First-principles data

Compound; Space group; System; Theory; Remark; Result
RbNaO; F-43m; -; r2SCAN meta-GGA; -; atomic volume 20.5 Å3/atom
SrFeCr2O8; C2/m; -; r2SCAN+U shifted to the HSE06 gap; -; "calculated energy difference ΔE (absorption onset minus band gap) 0.08 eV; direct absorption onset at α = 10 μm⁻¹ 1.71 eV; ideal solar cell efficiency η (thickness L = 0.5 μm, direct absorption) 22.1 %"
kotoite-type Ni3(BO3)2; -; -; HSE06 hybrid DFT; -; max abs(m) in Ni atomic spheres 1.73 μB
MgZnW2N4; P-3m1; -; r2SCAN meta-GGA; -; "electron density-of-states effective mass 1.9 m_0; effective density of states in the conduction band at 300 K 6.6e+19 per cm³; energy offset of the second conduction band from the first 1.23 eV; hole effective mass 0.50 m_0; valence-band density-of-states effective mass 0.51 m_0; valence-band effective DOS at 300 K 9.2e+18 per cm³"
AgZrTiS4; Imm2; -; r2SCAN meta-GGA; -; "Ag 4d orbital occupancy per atom 9.7; barycentre of the filled part of the Ag 4d band referenced to the Fermi energy -4.39 eV; Zr 4d orbital occupancy per atom 2.6; Ti 3d orbital occupancy per atom 2.6; barycentre of the filled part of the Ti 3d band referenced to the Fermi energy -3.08 eV; S 3p orbital occupancy per atom 4.7"
CuAgZn; C2/m; -; r2SCAN meta-GGA; -; "3d-projected local density of states at the Fermi level per eV per copper atom 0.080; 4d-projected local density of states at the Fermi level per eV per silver atom 0.041; 3d-projected local density of states at the Fermi level per eV per zinc atom 0.006"
CaB2O2(OH)4; C2/c; -; r2SCAN meta-GGA; -; elastic tensor component C46 -7.3 GPa
BiScSe; P4/nmm; -; r2SCAN+rVV10; -; "shortest Sc–Se distance 2.70 angstrom; closest Bi–Bi contact distance 3.08 angstrom"
SrSc4O6; Cmcm; -; r2SCAN meta-GGA; -; "mean Bader charge on strontium atoms 1.56 e; mean Bader charge on scandium atoms 1.84 e; mean Bader charge on oxygen atoms -1.49 e"
SrCaB4C4; P4/mcc; -; MVS; doubtful; harmonic mean of the directional hole effective masses 0.708 m_0
PbUO4; Pbcm; -; r2SCAN meta-GGA; -; formation energy per atom -2.67 eV atom⁻¹
Hg4SSe2Te; Pmm2; on the lattice of Cd4SSe2Te; MACE-MPA-0 (machine-learned potential); -; lowest zone-centre optic mode frequency (negative when imaginary) 15.05 cm^-1